orthorhombic InTi7O16 [Immm] was studied in r²SCANh, where its volume of the conventional unit cell (48 atoms) equals 511.2 Å³.
orthorhombic WCrPd6 [Pmm2] was studied in PET-OMat-S (machine-learned potential), where its volume of the conventional unit cell equals 118.3 Å³ and its number of atoms in the cell equals 8.
NiIn4C2 [P-3] was studied in DFT (r2SCAN), where its volume of the conventional unit cell (63 atoms) equals 1220 Å³.
orthorhombic Sr3CdS4 [Pmmm] was studied in DFT (r2SCAN), where its volume of the conventional unit cell (8 atoms) equals 206.2 Å³.
monoclinic MnGe [C2/m] was studied in DFT (r2SCAN), where its volume of the conventional unit cell equals 259.0 Å³ and its number of atoms in the cell equals 16.
tetragonal Ba4La2AlInO2 [I4/mmm] was studied in vdW-DF-C09, where its volume of the conventional unit cell equals 584.4 Å³, its number of formula units Z equals 2 and its volume per atom equals 29.22 Å³.
orthorhombic In2B2AsSb3 [Pmm2] was studied in PET-OMAD-S (machine-learned potential), where its volume of the conventional unit cell (Z = 1) equals 190.3 Å³.
Within DFT (r2SCAN), TiWN [P4/nmm] is found to have a volume of the conventional unit cell of 71.54 Å³, a number of atoms in the cell of 6 and a volume per atom of 11.92 Å³.
orthorhombic K2CrSe2 [Ibam] was studied in r²SCAN+rVV10, where its volume of the conventional unit cell equals 590.0 Å³ and its number of formula units Z equals 4.
Within DFT (PBEsol), CoPt2Cu [R-3m] is found to have a volume of the conventional unit cell (hexagonal axes, 12 atoms) of 158.7 Å³ and a volume per atom of 13.23 Å³.
Within DFT (r2SCAN), monoclinic RaPaF7 [P2_1/m] is found to have a volume of the conventional unit cell (18 atoms) of 294.1 Å³ and a volume per atom of 16.34 Å³.
Within DFT (r2SCAN), trigonal BaGeTeO6 [P312] is found to have a volume of the conventional unit cell of 132.3 Å³, a number of formula units Z of 1 and a volume per atom of 14.70 Å³.